- hexagonal SrAl2O4 (P63): r2SCAN mean coefficient of linear thermal expansion at 1000 K 7.4 10⁻⁶/K, mean coefficient of linear thermal expansion at 1300 K 7.6 10⁻⁶/K
- chalcopyrite ZnGeN2: r2SCAN mean coefficient of linear thermal expansion at 1000 K 6.6 10⁻⁶/K, mean coefficient of linear thermal expansion at 1300 K 6.7 10⁻⁶/K